DFT results

Task: estimate the DFT (r2SCAN) result for Ta4CuGe (I422).
Answer: a-axis plasma energy 2.8 eV and ħω_p,c 4.7 eV

Q: What does DFT (r2SCAN) give for Cu7Ag (Fm-3m)?
A: The unscreened plasma frequency is 8.7 eV, the root mean square electron velocity on the Fermi surface is 1.12 ×10⁶ m/s, the logarithmic moment ωln of the Eliashberg function is 17 meV, the ħω̄_2 is 19 meV, the λ⟨ω²⟩ is 50 meV² and the phonon energy at which the cumulative electron-phonon coupling λ(ω) reaches half its total is 17 meV.

Q: What does PBEsol with spin–orbit coupling give for BaPtAs2 (Cmcm)?
A: The unscreened plasma frequency is 3.7 eV, the root mean square electron velocity on the Fermi surface is 0.59 ×10⁶ m/s, the logarithmic moment ωln of the Eliashberg function is 12 meV, the ħω̄_2 is 14 meV, the λ⟨ω²⟩ is 98 meV² and the phonon energy at which the cumulative electron-phonon coupling λ(ω) reaches half its total is 11 meV.

Q: What does DFT (r2SCAN) give for Dy2Pd2In (P4/mbm)?
A: The unscreened plasma frequency is 3.8 eV, the root mean square electron velocity on the Fermi surface is 0.50 ×10⁶ m/s, the spin-summed Fermi-level DOS is 0.47 per eV per atom, the dimensionless electron–phonon coupling (EPC) strength λ is 0.39, the λtr is 0.42 and the phonon energy ħω where cumulative λtr(ω) reaches λtr/2 is 9.8 meV.

Task: estimate the DFT (r2SCAN) result for ZrTiN2 (P4/mmm).
Answer: unscreened plasma frequency 7.7 eV, root mean square electron velocity on the Fermi surface 0.78 ×10⁶ m/s, spin-summed Fermi-level DOS 0.41 per eV per atom, dimensionless electron–phonon coupling (EPC) strength λ 1.05, λtr 1.44 and phonon energy ħω where cumulative λtr(ω) reaches λtr/2 19 meV

Q: What does PBEsol with spin–orbit coupling give for D022 hafnium trialuminide?
A: The unscreened plasma frequency is 4.8 eV, the root mean square electron velocity on the Fermi surface is 0.69 ×10⁶ m/s, the spin-summed Fermi-level DOS is 0.31 per eV per atom, the dimensionless electron–phonon coupling (EPC) strength λ is 0.20, the λtr is 0.21 and the phonon energy ħω where cumulative λtr(ω) reaches λtr/2 is 24 meV.

Task: estimate the DFT (r2SCAN) result for titanium arsenide (TiAs) (P63/mmc).
Answer: unscreened plasma frequency 2.6 eV, root mean square electron velocity on the Fermi surface 0.31 ×10⁶ m/s, spin-summed Fermi-level DOS 0.47 per eV per atom, dimensionless electron–phonon coupling (EPC) strength λ 0.19, λtr 0.24 and phonon energy ħω where cumulative λtr(ω) reaches λtr/2 26 meV

Q: What does DFT (r2SCAN) give for dihafnium silicide (Hf2Si) (I4/mcm)?
A: The a-axis plasma energy is 2.8 eV and the ħω_p,c is 4.8 eV.

Task: estimate the DFT (r2SCAN) result for SrPdSi3 (I4mm).
Answer: unscreened plasma frequency 5.3 eV, root mean square electron velocity on the Fermi surface 0.79 ×10⁶ m/s, logarithmic moment ωln of the Eliashberg function 20 meV, ħω̄_2 25 meV, λ⟨ω²⟩ 350 meV² and phonon energy at which the cumulative electron-phonon coupling λ(ω) reaches half its total 19 meV

Q: What does PBEsol with spin–orbit coupling give for Ca2ZrIr3 (P63/mmc)?
A: The unscreened plasma frequency is 2.6 eV, the root mean square electron velocity on the Fermi surface is 0.24 ×10⁶ m/s, the logarithmic moment ωln of the Eliashberg function is 9.0 meV, the ħω̄_2 is 11 meV, the λ⟨ω²⟩ is 160 meV² and the phonon energy at which the cumulative electron-phonon coupling λ(ω) reaches half its total is 7.8 meV.

Q: What does DFT (r2SCAN) give for Nb2BN (Cmcm)?
A: The unscreened plasma frequency is 4.8 eV, the root mean square electron velocity on the Fermi surface is 0.58 ×10⁶ m/s, the spin-summed Fermi-level DOS is 0.28 per eV per atom, the dimensionless electron–phonon coupling (EPC) strength λ is 0.58, the λtr is 0.76 and the phonon energy ħω where cumulative λtr(ω) reaches λtr/2 is 21 meV.

Q: What does DFT (r2SCAN) give for titanium diarsenide (TiAs2) (Pnnm)?
A: The unscreened plasma frequency is 1.7 eV, the root mean square electron velocity on the Fermi surface is 0.35 ×10⁶ m/s, the spin-summed Fermi-level DOS is 0.15 per eV per atom, the dimensionless electron–phonon coupling (EPC) strength λ is 0.19, the λtr is 0.20 and the phonon energy ħω where cumulative λtr(ω) reaches λtr/2 is 20 meV.